BaThSc₂Si₂ [No. 129] / r2SCAN / crystal density 5.30 g/cc / E_coh 4.79 eV per atom / Fermi-level density of states 0.501 per eV per atom